Calculated properties

1. monoclinic Br1 Cs2 I3 in Cm, no. 8: CAM-B3LYP volume of the unit cell 710.2 Å³, number of atoms in the cell 12, volume per atom 59.18 Å³
2. chalcopyrite LiAlTe$_2$: AM05 volume of the unit cell (Z = 4) 482.4 Å³
3. CuPt-ordered Ga$_2$PAs in R3m, no. 160: GFN1-xTB (tight binding) volume of the unit cell (hexagonal axes, 12 atoms) 277.9 Å³, volume per atom 23.16 Å³
4. InScAlN3 in Cm: GGA-PBEsol volume of the unit cell 319.9 Å³, number of formula units Z 4, volume per atom 13.33 Å³
5. Rb2ZrBr6 in Fm-3m: r²SCAN+rVV10 volume of the unit cell 1190 Å³, number of formula units Z 4
6. triclinic C$_6$H$_{16}$F$_6$N$_2$OTi in P$\bar{1}$, no. 2: r²SCAN+rVV10 volume of the unit cell (64 atoms) 514.6 Å³, volume per atom 8.040 Å³
7. Cs2TiCl6 in Fm-3m: r²SCAN+rVV10 volume of the unit cell 1045 Å³, number of atoms in the cell 36
8. Sc4NIBr4 in C2/m: r²SCAN+rVV10 volume of the unit cell (20 atoms) 458.0 Å³
9. triclinic copper ruthenium oxide (Cu$_2$Ru$_2$O$_5$) in P1, no. 1: r2SCAN meta-GGA volume of the unit cell 766.8 Å³, number of atoms in the cell 72, volume per atom 10.65 Å³
10. Ag2SnCl6 in R-3: HSE06+D3(BJ) volume of the unit cell (hexagonal axes) 636.2 Å³, number of formula units Z 3, volume per atom 23.56 Å³
11. monoclinic lanthanum iron silicide (LaFe$_2$Si) in C2/m, no. 12: PET-OMat-S (machine-learned potential) volume of the unit cell 147.7 Å³, number of atoms in the cell 8
12. Tl2BiP2S7 in C2/c: GGA-PBEsol volume of the unit cell (96 atoms) 2426 Å³
13. rhombohedral Ge1 Sc2 Se4 in R$\bar{3}$m, no. 166: r²SCAN+D4 volume of the unit cell (hexagonal axes) 500.6 Å³, number of formula units Z 3
14. orthorhombic gallium aluminum phosphide (Ga$_2$Al$_3$P$_5$) in Imm2, no. 44: DFT-LDA volume of the unit cell 401.8 Å³, number of formula units Z 2, volume per atom 20.09 Å³
15. orthorhombic gallium vanadium oxide (GaVO$_4$) in Cmmm, no. 65: GGA-PBEsol volume of the unit cell (12 atoms) 118.2 Å³
16. C8H7BrO2 in P-1: rVV10 volume of the unit cell (36 atoms) 373.7 Å³, volume per atom 10.38 Å³